First-principles data

According to HSE, AlMg<sub>3</sub>Pd<sub>4</sub> (space group No. 229) (remark: doubtful: it includes the strain energy of another functional's geometry) has a formation energy referenced to the Pm-3m phases of PdAl and PdMg of -6.449 meV/atom.